Calculated properties

## cubic copper(I) sulfide (Pn-3m, no. 224)
DFT (LDA) results
unit cell volume: 112.4 Å³
number of formula units Z: 2
volume per atom: 18.74 Å³

## rhombohedral Nb1 Ta6 (R-3, no. 148)
DFT (r2SCAN) results
unit cell volume (hexagonal axes, Z = 3): 378.0 Å³

## monoclinic As1 S2 Sb2 (C2/m, no. 12)
r2SCAN+rVV10 results
unit cell volume (Z = 4): 490.8 Å³
volume per atom: 24.54 Å³

## orthorhombic Ni3 Pd1 Pt1 (Imm2, no. 44)
EAM (force field) results
unit cell volume: 124.4 Å³
number of atoms in the cell: 10

## tetragonal Mo1 O4 Pd1 (P42/m, no. 84)
hybrid DFT (HSE06) results
unit cell volume: 299.2 Å³
number of atoms in the cell: 12
volume per atom: 24.93 Å³

## tetragonal Ge2 Ta1 Ti3 (I4mm, no. 107)
DFT (LDA) results
unit cell volume (Z = 2): 185.5 Å³

## rhombohedral Cd1 Pb2 Se5 Zn2 (R3m, no. 160)
SevenNet-l3i5 (machine-learned potential) results
unit cell volume (hexagonal axes): 916.7 Å³
number of atoms in the cell: 30
volume per atom: 30.56 Å³

## Ti4ZnSiC2 (P-6m2)
r2SCAN+SOC results
unit cell volume (Z = 1): 106.2 Å³

## monoclinic Cd1 Cu1 S3 Sc1 (Cm, no. 8)
DFT (r2SCAN) results
unit cell volume: 267.4 Å³
number of atoms in the cell: 12

## trigonal Li2 N2 Ti1 (P-3m1, no. 164)
GAM results
unit cell volume: 45.83 Å³
number of atoms in the cell: 5

## orthorhombic Au3 Cu4 (Fmmm, no. 69)
DFT (r2SCAN) results
unit cell volume (28 atoms): 394.8 Å³

## orthorhombic Ge1 O8 Si1 Ti2 (Imm2, no. 44)
rigid-ion Morse (force field) results
unit cell volume: 232.2 Å³
number of formula units Z: 2

## trigonal C2 Mo3 N2 Ru1 (P-3m1, no. 164)
MACE-MPA-0 (machine-learned potential) results
unit cell volume (Z = 1): 79.91 Å³

## CdHg3Te4 (Amm2)
Stillinger-Weber (force field) results
unit cell volume (16 atoms): 540.3 Å³

## trigonal Al3 Au1 P4 (P3m1, no. 156)
WC results
unit cell volume: 164.9 Å³
number of atoms in the cell: 8
volume per atom: 20.61 Å³

## B2 RhGa (Pm-3m, no. 221)
PET-MAD (a learned potential that was trained on r2SCAN), at its own relaxed structure and not DFT's results
unit cell volume: 26.92 Å³
number of formula units Z: 1

## Pd2AuIn (Fm-3m)
DFT-PBE results
unit cell volume (16 atoms): 275.0 Å³
volume per atom: 17.19 Å³

## CaF2-type nickel disilicide
PET-OMat-S (machine-learned potential) results
unit cell volume (12 atoms): 160.0 Å³

## monoclinic Cl6 Cs1 Hg2 Tl1 (C2/c, no. 15)
r2SCAN+rVV10 results
unit cell volume: 1258 Å³
number of atoms in the cell: 40

## hexagonal Al1 Au2 Ti1 (P63/mmc, no. 194)
HSEsol results
unit cell volume: 134.2 Å³
number of formula units Z: 2

## tetragonal Ag2 Hg1 S4 Sn1 (I-42m, no. 121)
DFT-PBEsol results
unit cell volume: 382.7 Å³
number of formula units Z: 2
volume per atom: 23.92 Å³

## BaCaCdSe3 (Cmcm)
r2SCAN+rVV10 results
unit cell volume (24 atoms): 680.4 Å³
volume per atom: 28.35 Å³

## Li2FeO3 (R-3c)
DFT (r2SCAN) results
unit cell volume (hexagonal axes): 284.4 Å³
number of formula units Z: 6

## orthorhombic La4 Ni1 Sb5 (Cmcm, no. 63)
r2SCAN+rVV10 results
unit cell volume: 5038 Å³
number of formula units Z: 16
volume per atom: 31.49 Å³

## monoclinic hafnium(IV) nitride (C2/m, no. 12)
DFT-PBEsol results
unit cell volume: 181.9 Å³
number of formula units Z: 2

## hexagonal Au1 Rb1 S1 (P-6m2, no. 187)
DFT (r2SCAN) results
unit cell volume (Z = 1): 80.43 Å³
volume per atom: 26.81 Å³

## monoclinic Cd2 Zn1 (C2/m, no. 12)
DFT-PBEsol results
unit cell volume: 114.7 Å³
number of formula units Z: 2

## tetragonal Cu4 Sn1 (I4/m, no. 87)
mBEEF results
unit cell volume: 133.8 Å³
number of atoms in the cell: 10

## A15 V3Ir
rev-vdW-DF2 results
unit cell volume: 107.6 Å³
number of atoms in the cell: 8

## wurtzite MgSe (P63mc)
r2SCAN+rVV10 results
unit cell volume (4 atoms): 104.2 Å³

## tetragonal Cl2 Cs2 F4 Pt1 (I4/mmm, no. 139)
DFT (r2SCAN) results
unit cell volume (18 atoms): 413.6 Å³

## W5Ru3 (Cmmm)
hybrid DFT (HSE06) results
unit cell volume (16 atoms): 240.0 Å³